Computed values

At the DFT-r2SCAN level, CsO6TlV2 in C2/c shows a distance to the convex hull of 6 meV per atom, a cohesive energy per atom of 5.24 eV atom⁻¹, a density of 4.64 g/cm^3 and a DFT+SOC formation energy of -2.308 eV atom⁻¹.
According to rVV10, C6H6N2O2Te in P-1 has a softest optical mode frequency at q = 0 (negative if unstable) of 34.82 cm⁻¹.
According to DFT-HSE06, FrYSe2 in R-3m (+1.6% uniaxial strain along [11-20]) has an a-axis length of 4.264 angstrom, a unit-cell edge length c of 25.37 angstrom, a density of 5.802 g/cm^3, an average distance from each atom to its closest neighbor of 3.086 angstrom, a minimum distance from Fr to its nearest neighbors of 3.659 angstrom and a longest center-to-vertex distance in the Fr coordination polyhedron of 3.663 angstrom.
At the r2SCAN+rVV10 level, La4S8Y3 in C2/m shows a number of 5d electrons per lanthanum atom in filled states of 2.1, a number of 4f electrons per lanthanum atom in filled states of 0.2, a barycentre of the filled part of the La 4f band referenced to the Fermi energy of -2.94 eV, a number of 4d electrons per yttrium atom in filled states of 1.9, a number of 3p electrons per sulfur atom in filled states of 4.6 and a barycentre of the filled part of the S 3p band referenced to the Fermi energy of -4.51 eV.
At the DFT-r2SCAN level, Cs2HgP2Rb2 in R-3m shows a softest optical mode frequency at q = 0 (negative if unstable) of 36.72 cm⁻¹, an isotropic average of the lattice thermal conductivity tensor at room temperature of 0.624 W/m-K, a phonon thermal conductivity perpendicular to the c-axis at room temperature of 0.632 W/m-K, a lattice thermal conductivity κL along c at room temperature of 0.608 W/m-K and a lattice thermal conductivity (κxx + κyy + κzz)/3 at room temperature with one isotope per element of 0.625 W/m-K.
According to DFT-r2SCAN, Ni3Zr7 in P63mc has a Re εr at 633 nm wavelength of -3.9 and an ε2 at 633 nm of 22.
According to DFT-r2SCAN, Co3InSn2 in P6/mmm has an abs. cross section per particle volume (small sphere in water, 400–700 nm) of 14 μm²/μm³ and an abs. cross section per particle volume (small sphere in water, 700–1350 nm) of 4.7 μm²/μm³.
According to DFT-r2SCAN, Sr2YSbO6 in R-3 has a band center of the strongest IR absorption of 628 cm⁻¹, an integrated intensity of the strongest infrared absorption band of 1867 km/mol, a total infrared intensity of 7856 km/mol and an ωLO,max of 733 cm⁻¹.
According to DFT-r2SCAN, O4SnZr in Cmmm (temperature: 300 K) has a κph of 30 W/m-K, a κL (isotopically pure) of 31 W/m-K, a κph with boundary scattering for 100 nm grains of 17 W/m-K, a phonon thermal diffusivity of 12 mm²/s, an isochoric volumetric heat capacity of 2.52 MJ/(m³ K) and a heat-capacity-weighted anharmonic linewidth-to-frequency ratio in percent of 1.3.
At the DFT-PBEsol level, chalcopyrite copper gallium telluride (+1.5% uniaxial deformation along [110]) shows a volume per atom of 26.9 Å³ per atom.
According to r2SCAN+rVV10, lanthanum lutetium oxide (001) covered by TmAu(110) (remark: this method failed a lab check: work of separation) has a W_sep of 2.12 J/m2.
At the DFT-r2SCAN level, the (510) surface of Ge5TeSe4 in C2/m (ending in Ge5TeSe4 over Ge5TeSe4, from the bulk band edges) shows a surface ionisation energy of 4.28 eV.
According to DFT-r2SCAN, Sn6V6Zr in P6/mmm has a net magnetization of 0.06 μB/atom.
According to r2SCAN+rVV10, ε-GaSe(0001) covered by platinum tetrafluoride (110) has a W_sep of 0.350 J/m2 and a shortest distance across the interface of 2.78 angstrom.
According to r2SCAN+rVV10 and r2SCAN, LiC5H3O4N2·H2O in P1 (remark: signs depend on the cell's orientation) has an e31 component of the piezoelectric stress tensor of -0.26 C m⁻², an e32 component of the piezoelectric stress tensor of -0.24 C m⁻², an e33 component of the piezoelectric stress tensor of -0.29 C m⁻², an e34 component of the piezoelectric stress tensor of -0.15 C m⁻², an e35 component of the piezoelectric stress tensor of -0.07 C m⁻² and an e36 component of the piezoelectric stress tensor of -0.19 C m⁻².
According to DFT-r2SCAN, ordered Sn0.5Si0.5O2 in P2/c has an average electron effective mass of 0.31 mₑ.
According to r2SCAN+rVV10, non-crystalline 91.9HfO2–8.1Y2O3 (mol%) (remark: a learned potential made the glass) has a density of 8.89 g/cm^3.
At the DFT-HSE06 level, As4Fe2MoV in Pm shows a net magnetization of 0.85 μB/atom.
At the DFT-HSE06 level, C5H12CuN2O4 in P-1 shows a magnitude of the largest Cu magnetic moment within atomic spheres of 0.70 μB.
According to r2SCAN+rVV10, C9H14O5 in P21 has a conduction-band density-of-states effective mass of 18 mₑ, an effective density of states in the conduction band at room temperature of 1.9e+21 per cm³, a gap to the next-higher conduction band of 0.00 eV, a hole effective mass mh* of 28 mₑ, a hole density-of-states effective mass of 18 mₑ and a VB effective density of states at room temperature of 2e+21 per cm³.
At the r2SCAN+rVV10 and r2SCAN level, I7Nb3Te in P3m1 shows a highest thickness-shear piezoelectric coupling K² of 2.0 %, a maximum e31,f of 0.17 C m⁻² and a maximum harvesting FOM (e31,f)²/(ε_0ε_r) of 0.32 GPa.
According to DFT-r2SCAN, Ag2CdS3SeSi in Cm has a conduction-band density-of-states effective mass of 0.20 mₑ, an effective density of states in the conduction band at room temperature of 2.3e+18 per cm³, a gap to the next-higher conduction band of 1.58 eV, a hole effective mass mh* of 1.1 mₑ, a hole density-of-states effective mass of 2.7 mₑ and a VB effective density of states at room temperature of 1.1e+20 per cm³.
According to DFT-r2SCAN, BaLa7Mg5Nb3O24 in P1 has a mh* (∥ a) of 0.97 mₑ and a mh* along c of 20 mₑ.
At the DFT-r2SCAN level, MgCrO4·11H2O in P-1 shows a band gap Eg neglecting spin-orbit coupling (r2SCAN) of 3.45 eV.
According to r2SCAN+rVV10, Na6SrBr8 in Fm-3m has a distance to the convex hull of 24 meV per atom, a cohesive energy per atom of 3.27 eV atom⁻¹ and a density of 3.42 g/cm^3.
At the r2SCAN+U shifted to the HSE06 gap level, Fe2MgO5 in Cmcm shows a calculated absorption onset energy minus bandgap of 0.20 eV, a threshold energy for direct absorption of 10 per micrometer of 1.57 eV, an α_direct at λ = 589 nm of 9.8 per μm and an ideal solar cell efficiency for a 0.5 μm thick absorber with direct absorption only of 27.0 %.
At the DFT-r2SCAN level, Ir2Ti3V in Pmmm shows a Ti 3d partial density of states at the Fermi level per eV per Ti atom of 0.65, a V 3d partial density of states at the Fermi level per eV per V atom of 0.74 and an Ir 5d partial density of states at the Fermi level per eV per Ir atom of 0.29.
According to DFT-r2SCAN, MgAlF5·2H2O in Imma has an εs of 5.1.
According to DFT-r2SCAN, AgGa3Sr4 in Pmm2 has an ωp of 2.77 eV, an rms electron group velocity at EF of 3.30 ×10⁵ m/s, a ρλ of 22.7 ×10⁻¹⁶ Ω m², an ωp,min of 1.46 eV, a maximum plasma frequency of 3.36 eV and a ρλ product along the best axis of 15.7 ×10⁻¹⁶ Ω m².
According to DFT-r2SCAN, bcc hafnium has a density of 13.37 g/cm^3, an average distance from each atom to its closest neighbor of 3.065 angstrom, an a-axis length of 3.539 angstrom and a ⟨dNN⟩ (Hf site, 8-fold coordination) of 3.065 angstrom. Experiment gives it a density of 12.61 g/cm³ (bcc, 2273 K) and a = 3.615 Å (β, A2 (bcc), high-temperature phase).
At the DFT-r2SCAN level, YAuGa6 in P4/mmm shows a calculated band gap including spin-orbit coupling of 0.00 eV.
At the DFT-r2SCAN level, F2K2O5Pa2 in I4/mmm shows a me* (∥ ab) of 8.8 mₑ.